Simulation summary

* YZnGa3 (C2): r2SCAN (remark: elastically unstable) volumetric mass density 6.55 g/cm^3
* Y6Si3TeS2 (C2/m): r2SCAN volumetric mass density 4.572 g/cm^3, average distance from each atom to its closest neighbor 2.841 Å, lattice parameter a 12.93 Å, cell length b 5.839 Å, lattice constant c 8.201 Å, conventional unit-cell parameter β 108.2 degrees
* indium monotelluride-II: r²SCAN+rVV10 volumetric mass density 6.79 g/cm^3, ΔE vs. competing phases 48 meV/atom, E_coh per atom 2.97 eV atom⁻¹, D(EF) 0.45 per eV per atom [observed: InTe (tetragonal, I4/mcm): density 6.29 g/cm³]
* niobium nitride (Pm-3m): r2SCAN volumetric mass density 6.97 g/cm^3, ΔE vs. competing phases 604 meV/atom, E_coh per atom 6.34 eV atom⁻¹, D(EF) 0.85 per eV per atom [observed: NbN (phase not stated): density 8470 kg/m³, cohesive energy 7.51 eV per atom]
* amorphous Ta26.3Al3.2O70.5: r²SCAN+rVV10 (remark: a learned potential made the glass) gravimetric density 7.103 g/cm^3, E 95.475 GPa, ⟨CN_cation⟩ 5.483, average distance between bonded atoms 1.943 Å, formation energy E_f -3.035 eV atom⁻¹
* amorphous Si22.1Al11B2.5O64.4: r²SCAN+rVV10 (remark: a learned potential made the glass) gravimetric density 2.291 g/cm^3, E 70.082 GPa, ⟨CN_cation⟩ 3.953, average distance between bonded atoms 1.650 Å, formation energy E_f -2.976 eV atom⁻¹
* Ti4GaC2 (Cmcm): r2SCAN volumetric mass density 5.21 g/cm^3, E_coh per atom 6.06 eV atom⁻¹, D(EF) 0.502 per eV per atom
* SnPdBa2 (R3m): r²SCAN+rVV10 volumetric mass density 4.89 g/cm^3
* Co2ScSi2 (I4/mmm): r2SCAN volumetric mass density 5.43 g/cm^3, ΔE vs. competing phases -58 meV/atom, E_coh per atom 5.28 eV atom⁻¹, D(EF) 0.42 per eV per atom
* Hg3SeS2 (Cc): r2SCAN volumetric mass density 7.59 g/cm^3, ΔE vs. competing phases 25 meV/atom, E_coh per atom 1.86 eV atom⁻¹, D(EF) 0.01 per eV per atom
* AlAg2La (Pnma): r2SCAN volumetric mass density 7.10 g/cm^3
* TiSeO4 (Pna21): r²SCAN+rVV10 volumetric mass density 4.32 g/cm^3, ΔE vs. competing phases 255 meV/atom, E_coh per atom 5.02 eV atom⁻¹